First-principles data

Compound  Space group  System  Method  Remark  Result  observed
haidingerite (CaHAsO₄·H₂O)  -  V_H center, 8d site (0.19, 0.24, 0.31)  r2SCAN+rVV10 with HSE06 band edges  -  E_ZPL (electron capture, initial charge 0) 4.21 eV; lattice reorganization energy λ (e⁻ capture, initial q = 0) 1.62 eV; avg. phonon energy (e⁻ capture at q = 0) 96 meV; classical barrier height Eb for radiationless electron capture at defect charge 0 1.04 eV; vertical emission energy for radiative electron capture by the 0 state 2.59 eV; PL band width W(300 K) for electron capture by the 0 state 0.95 eV  -
Ba-Mg-Sn compound Ba₂MgSn₃  Cm, no. 8  -  r²SCAN  -  optical reflectivity R at 450 nm 47 %; optical reflectivity R at 550 nm 46 %; optical reflectivity R at 633 nm 44 %; optical reflectivity R at 650 nm 43 %  -
magnesium aluminum sulfide (Mg₂Al₂S₅)  P-3m1, no. 164  -  r2SCAN+rVV10  -  elastic modulus c11 125 GPa; elastic modulus c12 42.5 GPa; elastic modulus c13 16.6 GPa; elastic modulus c33 58.6 GPa; elastic modulus c44 15.3 GPa; elastic modulus c14 2.1 GPa  -
Sn2OFBr  Cmme  -  r2SCAN+D3(BJ)-ATM  -  formation energy -1.59 eV/atom  -
HgCd₂Se₂S  Cmc2₁, no. 36  -  HSE06  -  theoretical band-gap energy 1.20 eV  -
hexagonal Mn₅Si₃  P6₃/mcm, no. 193  -  r²SCAN  -  highest phonon frequency ω_max 444 cm⁻¹; phonon band centre 252 cm⁻¹; Debye temperature from the mean phonon frequency 484 K; largest phonon DOS gap 0 cm⁻¹; zero-point energy 47.0 meV atom⁻¹; constant-volume specific heat capacity at 298 K 0.486 J/(g K)  -
Ta-Mo-W compound TaMoW₂  Fm-3m, no. 225  -  PBEsol+SOC  doubtful  near-Fermi-level density of states (DOS, window half-width ≈ 0.2 eV) 0.388 states/eV per atom  -
Cr₂Se₂IBr  Imm2, no. 44  -  r2SCAN+rVV10  the magnetic order is undecided  net magnetization 1.00 μB per atom  -
YCo2Ag  P4/mmm  on the lattice of ScCo2Ag  r²SCAN  without LO-TO splitting  highest Γ-point phonon frequency 266 cm⁻¹  -
tungsten vanadium oxide (WV₂O₆)  C2, no. 5  -  PBEsol  not the ground state  volumetric mass density 3.528 g/cc; mean NN distance 1.788 Å; lattice parameter a 9.814 Å; lattice constant b 5.681 Å; length of lattice vector c 6.444 Å; conventional-cell β 90.19 degrees  WV2O6 (trirutile, P42/mnm): density 6.64 g/cm³ (powder, X-ray density)
berndtite (tin disulfide)  P-3m1, no. 164  -1.5% equibiaxial strain in (0001)  HSE06+D3(BJ)  -  theoretical Eg (direct) 2.800 eV  unstrained SnS2 (CdI2 type, P-3m1): smallest direct gap 2.88 eV (single crystal, forbidden direct transitions, optical absorption)
magnesium mercury zinc sulfide (Mg₂HgZnS₄)  I-42m, no. 121  -  Boltzmann equation in r2SCAN+rVV10  -  wave-like tunneling fraction of the lattice thermal conductivity at 300 K from the Boltzmann transport equation with r2SCAN 4.15 %; κL anisotropy (max/min) at 300 K from the r²SCAN phonon BTE 1.44; minimum principal component of κph(300 K) from the BTE at the r²SCAN level 2.80 W m-1 K-1; r2SCAN Boltzmann-equation mean phonon linewidth relative to frequency at 300 K 2.00 %; average κL at 300 K (BTE, r2SCAN) 3.62 W m-1 K-1; mean phonon thermal conductivity κph at 300 K and 50 nm grain size calculated using r2SCAN with van der Waals corrections 2 W m-1 K-1  -
potassium plutonium tin telluride (KPuSnTe₃)  P2₁/m, no. 11  -  r2SCAN+rVV10  -  EFG Vzz (K) 0.96 ×10²¹ V/m²; ηQ(K) 0.61; K quadrupolar coupling constant CQ (absolute value) 1.40 MHz; highest pure quadrupole resonance frequency of potassium 0.744 MHz; EFG Vzz (Sn) -8.62 ×10²¹ V/m²; ηQ(Sn) 0.41  -
ordered In₀.₈₇₅Ga₀.₁₂₅P  F-43m, no. 216  (110) face, In₃GaP₄ termination above P, from the bulk band edges  HSE06  -  E_vac − E_CBM 4.23 eV  -
LiFe₂CrV₂O₈  Cm, no. 8  -  r2SCAN+U  -  highest magnetic moment on any atom 3.90 μB; magnetisation μ0M 0.00 T; energy of the lowest non-ferromagnetic order relative to the ferromagnetic state -130 meV per magnetic atom  -
Fm-3m Ag(100) on R-3 Ba₂BiSbO₆(11-20)  -  -  r2SCAN+rVV10  this method failed a lab check: work of separation  interfacial work of separation 0.837 J m⁻²  -
Ac-Cu-Sn compound AcCuSn  P6₃/mmc, no. 194  -  r²SCAN  -  dNN(Cu–Sn) 2.67 Å; dNN(Ac–Sn) 3.47 Å  -
M-type holmium tantalate  -  Co_Ta center, growth conditions most conducive to defect formation  r2SCAN with HSE06 band edges  -  formation energy at the VBM for charge state +3 -0.13 eV; formation energy at the VBM for charge state +1 1.62 eV; formation energy at the VBM for charge state 0 2.60 eV; formation energy at the VBM for charge state -1 3.96 eV; formation energy at the VBM for charge state -2 6.37 eV  -
ordered Cs₀.₅K₀.₅Cl  R-3m, no. 166  -  HSE06  -  theoretical minimum direct band gap 6.33 eV; theoretical band-gap energy (incl. SOC) 6.29 eV  -
monoclinic HfO2  P21/c  Mg on Hf's site next to Sc on Hf's site  PBE0  the host may rearrange around Mg_Hf–Sc_Hf(+1)  ε(1+/0) − Ev 0.83 eV  -
a-Si-Zr-B-O-N (cation ratio Si:Zr:B = 69:24:7, N/(N+O) = 0.3)  -  -  r2SCAN+rVV10  a learned potential made the glass  high-frequency dielectric constant 3.27; εs 8.11  -
CV₂  P-3m1, no. 164  -  v2-sregTM  doubtful: the average over energy may be far from the value at the Fermi level itself, and can even change the other way  near-Fermi-level density of states (DOS, window half-width ≈ 0.2 eV) 0.450 states/eV per atom  -
CoIn2  P-1  -  r²SCAN  -  ΘCW 541 K  -
In8GaSn2  Immm  -  r²SCAN  -  imaginary dielectric function ε2 (interband only) at 0.5 eV 230; imaginary dielectric function ε2 (interband only) at 0.75 eV 136; imaginary dielectric function ε2 (interband only) at 1 eV 87; imaginary dielectric function ε2 (interband only) at 1.25 eV 59; imaginary dielectric function ε2 (interband only) at 1.5 eV 41; imaginary dielectric function ε2 (interband only) at 2 eV 21  -